crystal, symmetry, method, remark, result
SrTe3O8, "P42/m, no. 84", r²SCAN, -, single-crystal elastic constant C16 -8.0 GPa
GaMoSbO6, "P42nm, no. 102", r2SCAN and HSE06, -, single-crystal elastic constant C11 288 GPa; single-crystal elastic constant C12 191 GPa; single-crystal elastic constant C13 161 GPa; single-crystal elastic constant C33 451 GPa; single-crystal elastic constant C44 88.6 GPa; single-crystal elastic constant C66 206 GPa
Ba2ScInS5, "Cmc21, no. 36", r2SCAN+rVV10, -, single-crystal elastic constant C44 26.0 GPa; single-crystal elastic constant C55 35.6 GPa; single-crystal elastic constant C66 30.8 GPa
CaScO(AsO4), "C2/c, no. 15", r²SCAN, elastically unstable, single-crystal elastic constant C46 38.1 GPa
Cu3Ga3Te4Se2, Cc, r2SCAN+rVV10, -, single-crystal elastic constant C46 10.0 GPa
La3Mo4O16F, P-1, r²SCAN, -, single-crystal elastic constant C24 -4.9 GPa; single-crystal elastic constant C25 -1.7 GPa; single-crystal elastic constant C26 4.6 GPa; single-crystal elastic constant C34 8.0 GPa; single-crystal elastic constant C35 5.9 GPa; single-crystal elastic constant C36 -0.1 GPa
HfPd5Cu2, "I4/mmm, no. 139", r²SCAN, -, single-crystal elastic constant C11 268 GPa; single-crystal elastic constant C12 121 GPa; single-crystal elastic constant C13 164 GPa; single-crystal elastic constant C33 214 GPa; single-crystal elastic constant C44 105 GPa; single-crystal elastic constant C66 74.1 GPa
Ba2Sr2Bi2Se, "I4/mmm, no. 139", r2SCAN+rVV10, -, single-crystal elastic constant C11 78.8 GPa; single-crystal elastic constant C12 4.8 GPa; single-crystal elastic constant C13 10.3 GPa; single-crystal elastic constant C33 73.7 GPa; single-crystal elastic constant C44 9.8 GPa; single-crystal elastic constant C66 13.5 GPa
KNaSnF6, "Pna21, no. 33", r²SCAN, -, single-crystal elastic constant C44 17.9 GPa; single-crystal elastic constant C55 10.2 GPa; single-crystal elastic constant C66 19.9 GPa
HfNb2Mn, "Immm, no. 71", r²SCAN, -, single-crystal elastic constant C11 304 GPa; single-crystal elastic constant C12 123 GPa; single-crystal elastic constant C13 98.4 GPa; single-crystal elastic constant C22 251 GPa; single-crystal elastic constant C23 141 GPa; single-crystal elastic constant C33 264 GPa
La2Pd4ZnAs3, P-4m2, r²SCAN, -, single-crystal elastic constant C11 168 GPa; single-crystal elastic constant C12 65.7 GPa; single-crystal elastic constant C13 101 GPa; single-crystal elastic constant C33 149 GPa; single-crystal elastic constant C44 40.7 GPa; single-crystal elastic constant C66 26.5 GPa
CaIrAl, Pnma, r²SCAN, -, single-crystal elastic constant C44 58.4 GPa; single-crystal elastic constant C55 36.8 GPa; single-crystal elastic constant C66 35.6 GPa